Calculations on Se (C2221, #20) (uniaxially strained by -3% along [010], zero transverse strain) with QSGW yield a computed band gap of 1.61 eV. Experimentally, unstrained Se (P3121) has a band gap of 1.79 eV.